compound  symmetry  theory  result
orthorhombic Co2Sc3Ti  No. 63  r2SCAN  magnetisation 0.21 T; spin polarisation at Fermi level 11 %
monoclinic GaPdSr4  No. 15  r2SCAN  magnetisation 0.027 T; spin polarisation at Fermi level 9 %
orthorhombic Cr5GeV6  No. 71  r2SCAN  magnetisation 0.045 T; spin polarisation at Fermi level -37 %
tetragonal HfNbRu2  No. 123  r2SCAN  magnetisation 0.041 T; spin polarisation at Fermi level 29 %
monoclinic Ca2O6Rb3Rh  No. 12  r2SCAN  magnetisation 0.12 T
hexagonal CGaMnMo  No. 186  r2SCAN  magnetisation 0.49 T; spin polarisation at Fermi level -57 %
tetragonal FeRh4Ti5  No. 123  r2SCAN  magnetisation 0.011 T; spin polarisation at Fermi level 27 %
monoclinic FeC6O4Cl2·3H2O  No. 15  r²SCAN+U+rVV10  magnetisation 0.20 T